DFT results

formula & space group & functional & result \\
\hline
Sb4Se3S3 & Pmc21 & r²SCAN+rVV10 & √⟨u_a²⟩ of S at 298 K 0.112 angstrom; rms displacement of S along the b axis at 298 K 0.115 angstrom; square root of the c-axis mean-square displacement (MSD) of S at 298 K 0.127 angstrom \\
tetragonal Ca$_{2}$YW$_{2}$O$_{12}$As & I4$_{1}$/a & r2SCAN & square root of the c-axis mean-square displacement (MSD) of As at 298 K 0.071 angstrom; root-mean-square displacement of arsenic perpendicular to the c axis at 298 K 0.066 angstrom; square root of the c-axis mean-square displacement (MSD) of O at 298 K 0.089 angstrom; root-mean-square displacement of oxygen perpendicular to the c axis at 298 K 0.090 angstrom \\
orthorhombic TaSr$_{3}$P$_{3}$O & Pnma & r²SCAN+rVV10 & √⟨u_a²⟩ of P at 298 K 0.101 angstrom; rms displacement of P along the b axis at 298 K 0.097 angstrom; square root of the c-axis mean-square displacement (MSD) of P at 298 K 0.101 angstrom; √⟨u_a²⟩ of O at 298 K 0.085 angstrom; rms displacement of O along the b axis at 298 K 0.094 angstrom; square root of the c-axis mean-square displacement (MSD) of O at 298 K 0.099 angstrom \\
Zn2GeSiN4 & I-42m & r2SCAN & square root of the c-axis mean-square displacement (MSD) of N at 298 K 0.062 angstrom; root-mean-square displacement of nitrogen perpendicular to the c axis at 298 K 0.061 angstrom \\
hexagonal Pb$_{3}$Gd$_{5}$ & P6$_{3}$/mcm & r2SCAN & square root of the c-axis mean-square displacement (MSD) of Gd at 298 K 0.107 angstrom; root-mean-square displacement of gadolinium perpendicular to the c axis at 298 K 0.098 angstrom; square root of the c-axis mean-square displacement (MSD) of Pb at 298 K 0.104 angstrom; root-mean-square displacement of lead perpendicular to the c axis at 298 K 0.090 angstrom \\
orthorhombic SnBaS$_{3}$ & Pnma & r²SCAN+rVV10 & √⟨u_a²⟩ of S at 298 K 0.097 angstrom; rms displacement of S along the b axis at 298 K 0.093 angstrom; square root of the c-axis mean-square displacement (MSD) of S at 298 K 0.093 angstrom \\
monoclinic Ca$_{5}$SrSe$_{6}$ & C2/m & r²SCAN+rVV10 & √⟨u_a²⟩ of Se at 298 K 0.091 angstrom; rms displacement of Se along the b axis at 298 K 0.091 angstrom; square root of the c-axis mean-square displacement (MSD) of Se at 298 K 0.091 angstrom \\
MgMnGa2O6 & R3 & r²SCAN+U & square root of the c-axis mean-square displacement (MSD) of O at 298 K 0.069 angstrom; root-mean-square displacement of oxygen perpendicular to the c axis at 298 K 0.064 angstrom \\